DFT results

Within DFT (r2SCAN), YRhPd2Ga4 [R-3m] is found to have an imaginary part of the dielectric constant due to interband transitions at 0.5 eV of 61, an imaginary part of the dielectric constant due to interband transitions at 0.75 eV of 62, an imaginary part of the dielectric constant due to interband transitions at 1 eV of 28, an imaginary part of the dielectric constant due to interband transitions at 1.25 eV of 20, an imaginary part of the dielectric constant due to interband transitions at 1.5 eV of 16 and an imaginary part of the dielectric constant due to interband transitions at 2 eV of 14. Within DFT (r2SCAN), Ta5P3 [Pnma] is found to have a tantalum 5d density of states at the Fermi energy per eV per tantalum atom of 0.63 and a phosphorus 3p density of states at the Fermi energy per eV per phosphorus atom of 0.091.